PBEsol, harmonic predicts that CrTiN2 (R-3m) has a lowest non-acoustic phonon frequency at Γ using the PBEsol functional (negative values denote imaginary modes) of 159 1/cm, a highest Γ-point phonon frequency without LO-TO splitting (PBEsol) of 629 1/cm, a lowest cell-doubling zone-boundary phonon frequency from PBEsol (imaginary frequencies given as negative) of 126 1/cm, a most negative phonon frequency (PBEsol, 0 if no imaginary modes) of 0 1/cm, a maximum phonon frequency (PBEsol) of 629 1/cm and an average phonon wavenumber in GGA-PBEsol of 381 1/cm.